Ba3 O7 Pb2 (space group Cmcm, orthorhombic) by r²SCAN => total magnetic moment per formula unit 0.00 μB
CuC₃N₃H₄Br (space group P1̄, triclinic) by r2SCAN+D4 => magnetic moment 0.00 μB per formula unit
Ca1 H5 La1 (space group P4/mmm, tetragonal) by r²SCAN => total spin moment 0.00 μB/formula unit
In1 O1 Pr3 (space group Pm3̄m, cubic) by r2SCAN+rVV10 (remark: other calculations of this phase find no net moment) => total spin moment 7.87 μB/formula unit
Cd1 Na1 O2 Rb1 (space group Pnma, orthorhombic) by r²SCAN => magnetic moment per formula unit 0.00 μB
low-cristobalite GaPO₄ by HSE06 => magnetic moment per formula unit 0.00 μB
Ag3 C6 K2 N6 Na1 (space group P3̄1m, trigonal) by r²SCAN => magnetic moment 0.00 μB/formula unit
NaTiFeBiO6 (space group R3) by revTPSS (remark: another spin order may be lower) => total spin moment 2.0 μB per formula unit
Au2 Mn1 (space group C2/m, monoclinic) by r2SCAN+rVV10 (remark: another spin order may be lower) => total magnetic moment 4.13 μB/formula unit
Mg2 O4 Pb1 (space group Imma, orthorhombic) by HSEsol => magnetic moment 0.00 μB/formula unit
Al7 Cu5 Hf1 (space group Imm2, orthorhombic) by r²SCAN => total spin moment 0.00 μB per formula unit
MnNi7 (space group Fm-3m) by PBEsol => magnetic moment 7.72 μB per formula unit
Ca5 O13 V3 (space group P6₃/m, hexagonal) by r²SCAN => net moment 0.00 μB/formula unit
Ca1 F10 Zr2 (space group C2/m, monoclinic) by PBE0 => net moment 0.00 μB/formula unit
bonaccordite (Ni₂FeO₂(BO₃)) by r2SCAN+U => total spin moment 3.00 μB/formula unit
Al1 Ga2 Ho4 Si2 (space group C2/m, monoclinic) by r²SCAN (remark: 4f moments left out) => net magnetic moment 0.00 μB per formula unit